Calculated properties

Cu2NiTe3 (space group P21/m, #11); r²SCAN+rVV10; states at the Fermi level per eV per atom of its element (Cu 3d): 0.25; states at the Fermi level per eV per atom of its element (Ni 3d): 0.88; states at the Fermi level per eV per atom of its element (Te 5s): 0.016; states at the Fermi level per eV per atom of its element (Te 5p): 0.75
Hf4AlGeN2 (space group P-6m2); r²SCAN; states at the Fermi level per eV per atom of its element (Hf 5d): 0.50; states at the Fermi level per eV per atom of its element (Al 3p): 0.15; states at the Fermi level per eV per atom of its element (Ge 4s): 0.012; states at the Fermi level per eV per atom of its element (Ge 4p): 0.23; states at the Fermi level per eV per atom of its element (N 2p): 0.061
BaInIrO6 (space group P312, #149); r²SCAN; states at the Fermi level per eV per atom of its element (Ba 5d): 0.11; states at the Fermi level per eV per atom of its element (In 5s): 0.036; states at the Fermi level per eV per atom of its element (In 5p): 0.074; states at the Fermi level per eV per atom of its element (Ir 5d): 1.94; states at the Fermi level per eV per atom of its element (O 2p): 0.55
YRu2SiC (space group Cmcm, #63); r²SCAN; states at the Fermi level per eV per atom of its element (Y 4d): 0.41; states at the Fermi level per eV per atom of its element (Ru 4d): 0.68; states at the Fermi level per eV per atom of its element (Si 3p): 0.17; states at the Fermi level per eV per atom of its element (C 2p): 0.14
Sc2Pd9Bi (space group P4/mmm, #123); r²SCAN; states at the Fermi level per eV per atom of its element (Sc 3d): 0.19; states at the Fermi level per eV per atom of its element (Pd 4d): 0.10; states at the Fermi level per eV per atom of its element (Bi 6s): 0.013; states at the Fermi level per eV per atom of its element (Bi 6p): 0.22
La5Ag2Si2 (space group Cmce); r²SCAN; states at the Fermi level per eV per atom of its element (La 5d): 1.33; states at the Fermi level per eV per atom of its element (La 4f): 0.10; states at the Fermi level per eV per atom of its element (Ag 4d): 0.061; states at the Fermi level per eV per atom of its element (Si 3p): 0.26
Fe2CoPdPt4 (space group P4mm, #99); r²SCAN; states at the Fermi level per eV per atom of its element (Fe 3d): 0.81; states at the Fermi level per eV per atom of its element (Co 3d): 1.34; states at the Fermi level per eV per atom of its element (Pd 4d): 0.63; states at the Fermi level per eV per atom of its element (Pt 5d): 0.37
ScZr11 (space group P6/mmm); r²SCAN; states at the Fermi level per eV per atom of its element (Sc 3d): 0.54; states at the Fermi level per eV per atom of its element (Zr 4d): 0.78